First-principles data

1. AgMg2InSe4(120) slab (Pmn2_1, no. 31): r2SCAN+rVV10 surface energy 0.5 J/m2
2. LiMnAs(001) slab (P4/nmm, no. 129): r2SCAN+rVV10 surface energy 0.5 J/m2
3. Ba2NH (R-3m, no. 166), La replacing Ba (La_Ba): r2SCAN with HSE06 band edges (remark: further charges may be stable) transition level below conduction band (+1/0) 0.00 eV
4. Ti2Ir3Ga (P4/mmm, no. 123): MACE-MPA-0 (machine-learned potential) lowest optical phonon at the zone centre (negative if imaginary) 71.60 cm⁻¹
5. ZrPd6Zn5 (Cmmm): r²SCAN volume 15 Å³/atom
6. trechmannite (AgAsS2): r2SCAN+SOC undoped Seebeck coefficient (a, 900 K) 291 μV/K, undoped Seebeck coefficient (c, 900 K) -531 μV/K
7. VWCo6 (P-6m2): r²SCAN mean spins with what they induce (V) 0.95 μB
8. NbBe12(101) slab (I4/mmm, no. 139), outermost layer half a layer of Be, subsurface NbBe4: r²SCAN work function 4.7 eV
9. SnS (Cmcm, no. 63): r2SCAN+rVV10 shifted to the HSE06 gap theoretical onset above band gap 0.83 eV, onset of direct absorption at 10 per μm 2.77 eV, direct absorption at 589 nm 0.77 per μm, efficiency of an ideal solar cell 0.5 μm thick by direct absorption 11.1 %
10. Cs3NdAs2O6 (P-3m1, no. 164): r2SCAN shifted to the HSE06 gap refractive index at 589 nm (across c) 1.90, refractive index at 589 nm (along c) 1.82
11. Pt2GaSi (P21/m): rev-vdW-DF2 density of states within about 0.4 eV of the Fermi level 0.237 states/eV per atom
12. zinc-blende GaAs, Cu replacing Ga (Cu_Ga), in the growth that favours it most: r2SCAN with HSE06 band edges (remark: further charges may be stable) formation energy with Fermi level at valence band top (charge 0) 1.33 eV, formation energy with Fermi level at valence band top (charge -1) 1.53 eV, formation energy with Fermi level at valence band top (charge -2) 2.09 eV